Formula & Symmetry & Functional & Result \\
\hline
Hf2ZrN2 & R-3m & DFT-LDA & volume of the conventional unit cell (hexagonal axes) 202.5 Å³; number of formula units Z 3 \\
CoPt2Ni & P4/mmm, No. 123 & EAM (force field) & volume of the conventional unit cell (Z = 1) 51.00 Å³ \\
Mg3Hg2STe4 & R3m, No. 160 & PET-OMat-S (machine-learned potential) & volume of the conventional unit cell (hexagonal axes) 992.2 Å³; number of atoms in the cell 30 \\
NbPd3Ge2 & P63/mmc, No. 194 & GGA-PBEsol & volume of the conventional unit cell (12 atoms) 181.9 Å³; volume per atom 15.16 Å³ \\